## Y2Ga4ScAlN8 (P3m1, No. 156)
PBEsol results
unit-cell volume: 210.0 Å³
number of formula units Z: 1

## Rb2AsCl5 (I4mm, No. 107)
r2SCAN+rVV10 results
unit-cell volume: 478.4 Å³
number of formula units Z: 2
volume per atom: 29.90 Å³

## BaCu2Ni (R3m, No. 160)
HSE06 results
unit-cell volume (hexagonal axes): 252.8 Å³
number of formula units Z: 3

## CaSO4 (Fmm2)
r2SCAN results
unit-cell volume: 909.4 Å³
number of formula units Z: 12

## YScAsTe (R3m, No. 160)
r2SCAN results
unit-cell volume (hexagonal axes): 299.6 Å³
number of atoms in the cell: 12

## Bi3AsTe6 (R3m, No. 160)
r2SCAN+D4 results
unit-cell volume (hexagonal axes): 1006 Å³
number of formula units Z: 3
volume per atom: 33.55 Å³

## Ti4CoBe3 (R-3m, No. 166)
r2SCAN results
unit-cell volume (hexagonal axes): 308.9 Å³
number of atoms in the cell: 24
volume per atom: 12.87 Å³

## Mg2SiO4 (I-42d)
rigid-ion Morse (force field) results
unit-cell volume (Z = 4): 325.2 Å³
volume per atom: 11.61 Å³

## InGaAl2N4 (Cm)
vdW-DF2 results
unit-cell volume: 208.3 Å³
number of atoms in the cell: 16

## Nb3Ru (Pm-3n, No. 223)
PBEsol results
unit-cell volume: 132.5 Å³
number of formula units Z: 2

## NaAgMnTe2 (P3m1, No. 156)
r2SCAN+rVV10 results
unit-cell volume: 134.6 Å³
number of formula units Z: 1
volume per atom: 26.91 Å³

## BaScLiSSe2 (Cmcm, No. 63)
HISS results
unit-cell volume (Z = 4): 558.9 Å³

## Sc4Ni (I4/m, No. 87)
r2SCAN results
unit-cell volume: 212.1 Å³
number of atoms in the cell: 10
volume per atom: 21.21 Å³

## Ga2AlN3 (Cm, No. 8)
MACE-MPA-0 (machine-learned potential) results
unit-cell volume: 271.8 Å³
number of atoms in the cell: 24

## LiBeH3 (P-1)
r2SCAN results
unit-cell volume: 243.9 Å³
number of formula units Z: 6

## CuZn3SbO6 (R-3c, No. 167)
MACE-MPA-0 (machine-learned potential) results
unit-cell volume (hexagonal axes, Z = 6): 827.9 Å³